First-principles data

## CuAuSn3 in P-1
r2SCAN results
volume-normalised absorption cross-section of a small spherical particle in water over 400–700 nm: 9.1 μm²/μm³
volume-normalised absorption cross-section of a small spherical particle in water over 700–1350 nm: 1.6 μm²/μm³

## K2HgSn in No. 63
HSE06 results
calculated band-gap energy: 0.26 eV

## Tc2N in P63/mmc
PBEsol results
net magnetic moment μ: 0.00 μB per atom

## Hf3Co in No. 123
HSE06 results
lowest ω_opt(Γ) (< 0 if imaginary): 74.41 1/cm

## Bi3InO7 in C2221
r2SCAN results
E_f: -1.24 eV atom⁻¹

## TlLuTe2 in No. 166
r2SCAN+rVV10 results
E_f: -1.15 eV atom⁻¹

## K2SrMgP2 in No. 115
LDA results
calculated minimum vertical band gap: 1.139 eV

## TlTaS3 in No. 62, V(Ta)
r2SCAN with HSE06 band edges results
remark: further charges may be stable
zero-phonon line for hole capture in charge state 0: 0.62 eV
classical hole capture barrier from the configuration coordinate diagram (initial charge 0): 0.01 eV

## monoclinic ZrO2, Y(Zr)–Ca(Zr) complex
HSE06 results
remark: the host may rearrange around Ca_Zr–Y_Zr(-1)
charge-state transition level (3−/−) referenced to the VBM: 1.62 eV
charge-state transition level (3−/−) under the CBM: 3.59 eV

## NaCa2SbCl8 in No. 10
r2SCAN+rVV10 results
Sb 5s orbital occupancy per atom: 2.0
centroid of the occupied Sb 5s PDOS (E_VBM = 0): -7.02 eV
Sb 5p orbital occupancy per atom: 1.9
Cl 3p orbital occupancy per atom: 5.6
centroid of the occupied Cl 3p PDOS (E_VBM = 0): -2.09 eV

## ScMgHfAg in No. 99
r2SCAN results
electronic DOS at the Fermi energy: 0.74 per eV per atom

## Na3MnRh3S8 in No. 166
r2SCAN results
electron DOS effective mass: 0.97 m_0
effective density of states in the conduction band at 300 K: 2.4e+19 cm⁻³
energy difference from the first conduction band to the next with the same spin: 0.29 eV
effective mass (holes): 2.2 m_0
hole DOS mass m_dh: 4.0 m_0
N_v at 300 K: 2e+20 cm⁻³

## Sb8Se3S9 in No. 2
r2SCAN+rVV10 results
calculated band-gap energy: 1.31 eV

## K3VBr6 in No. 167
r2SCAN+U+rVV10 results
m_h (∥ ab): 30 m_0

## ThRh in Cmcm
PBEsol + SOC results
free-carrier plasma frequency: 5.0 eV
Fermi velocity v_F (rms): 0.59 ×10⁶ m/s
electron–phonon coupling-weighted log-average phonon energy ħω_log: 8.9 meV
α²F(ω)/ω-weighted RMS phonon energy: 11 meV
λ⟨(ħω)²⟩: 42 meV²
phonon energy at 50% of the integrated e-ph coupling strength λ: 9.5 meV

## YSi2 in No. 12
HSE12+SOC results
calculated band-gap energy: 0.00 eV
experiment: YSi2 (phase not stated): band gap 0 eV (metallic, no gap)